DFT-r2SCAN gives LiSn intermetallic (P2/m, No. 10) a G-modulus of 21.8 GPa, a Young's modulus E of 54.8 GPa, a ν of 0.26, a D_calc of 5.07 g/cc, a B of 37.3 GPa and an elastic anisotropy index Aᵁ of 0.18. DFT-r2SCAN gives BaSrSiO4 (P21/m) a G-modulus of 22.8 GPa, a Young's modulus E of 60.5 GPa, a ν of 0.33, a D_calc of 4.72 g/cc, a B of 50.6 GPa and an elastic anisotropy index Aᵁ of 3.0. DFT-r2SCAN predicts that CrFe3P4 (chromium iron phosphide) (Pm, No. 6) has a G-modulus of 132 GPa, a Young's modulus E of 310 GPa, a ν of 0.18, a D_calc of 6.10 g/cc, a B of 157 GPa and an elastic anisotropy index Aᵁ of 0.24. r2SCAN+rVV10 gives OsAsP (P2/m, No. 10) a G-modulus of 152 GPa and a Young's modulus E of 365 GPa. DFT-r2SCAN gives Hf6FeGa2 (P-62m) a G-modulus of 57.8 GPa, a Young's modulus E of 149 GPa, a ν of 0.29, a D_calc of 12.2 g/cc, a B of 118 GPa and an elastic anisotropy index Aᵁ of 0.41. DFT-r2SCAN predicts that Ti4SnC2P (P-6m2, No. 187) has a G-modulus of 116 GPa, a Young's modulus E of 283 GPa, a ν of 0.21, a D_calc of 5.51 g/cc, a B of 165 GPa and an elastic anisotropy index Aᵁ of 0.02. DFT-r2SCAN predicts that Pd5In6 intermetallic (Immm, No. 71) has a G-modulus of 37.3 GPa, a Young's modulus E of 101 GPa, a ν of 0.35, a D_calc of 9.93 g/cc, a B of 116 GPa and an elastic anisotropy index Aᵁ of 0.94. DFT-r2SCAN predicts that Ag2Nb4O11 (Cc) has a G-modulus of 38.4 GPa, a Young's modulus E of 106 GPa, a ν of 0.38, a D_calc of 6.09 g/cc, a B of 139 GPa and an elastic anisotropy index Aᵁ of 2.2. DFT-r2SCAN gives RhSi4As4 (P1, No. 1) a G-modulus of 43.7 GPa, a Young's modulus E of 113 GPa, a ν of 0.29, a D_calc of 4.95 g/cc, a B of 90.5 GPa and an elastic anisotropy index Aᵁ of 0.31. DFT-r2SCAN gives Ni2Pd2SnSi (P4mm) a G-modulus of 43.8 GPa, a Young's modulus E of 121 GPa, a ν of 0.38, a D_calc of 9.26 g/cc, a B of 163 GPa and an elastic anisotropy index Aᵁ of 2.2. r2SCAN+rVV10 predicts that Al2TeS2 (I41md, No. 109) has a G-modulus of 24.0 GPa, a Young's modulus E of 57.9 GPa, a ν of 0.21, a D_calc of 3.24 g/cc, a B of 33.0 GPa and an elastic anisotropy index Aᵁ of 0.18. DFT-r2SCAN gives Hf4Zr6Co9AuSn2Bi8 (P-4, No. 81) a G-modulus of 69 GPa and a Young's modulus E of 175 GPa.